{"formula": "Sc₃Ti₂Pt₃", "sg": "P6₃/mcm, #193", "case": "temperature: 1200", "xc": "PET-OMat", "mean CLTE, 300 K to 1200 K (MD, universal potential) [10⁻⁶/K]": 13.5, "thermal expansion anisotropy (max − min over the cell axes) from 300 K to 1200 K in MD with a universal interatomic potential [10⁻⁶/K]": 15.8}
{"formula": "Hf2Ni", "sg": "I4/mcm", "case": "temperature: 1200", "xc": "PET-MAD", "mean CLTE, 300 K to 1200 K (MD, universal potential) [10⁻⁶/K]": 10.2, "thermal expansion anisotropy (max − min over the cell axes) from 300 K to 1200 K in MD with a universal interatomic potential [10⁻⁶/K]": 4.5}
{"formula": "Th3P4-type La₃Se₄", "case": "temperature: 1200", "xc": "PET-MAD", "mean CLTE, 300 K to 1200 K (MD, universal potential) [10⁻⁶/K]": 16.9, "thermal expansion anisotropy (max − min over the cell axes) from 300 K to 1200 K in MD with a universal interatomic potential [10⁻⁶/K]": 0.0}